Q: What does r2SCAN give for Pd5Cu2Sn (space group I4/mmm)?
A: The ΔE_hull is 67 meV atom⁻¹, the energy of cohesion is 4.19 eV atom⁻¹, the total DOS at the Fermi energy is 0.39 per eV per atom, the unenhanced Sommerfeld coefficient γ is 7.28 mJ/(mol K²), the crystal density is 10.88 g cm⁻³ and the DFT+SOC formation energy is -0.241 eV atom⁻¹.